DFT results

When orthorhombic GdY7O12 in I2_12_12_1, #24 is calculated with HSE06, the calculated direct gap Eg^dir is 5.57 eV.
When tetragonal VRh6Sn in P4/mmm, #123 is calculated with r2SCAN, the bulk modulus B0 is 246 GPa.
We ran HSE06 on the (010) surface plane of orthorhombic LaAsS3 in Pna2_1, #33 (top layer S, then 2 S, from the bulk band edges) and found that its surface ionization potential (IP) is 4.78 eV.
We ran r2SCAN on Ca2AgWO6 in P21/c (remark: elastically unstable) and found that its stiffness matrix element C46 is 14.9 GPa.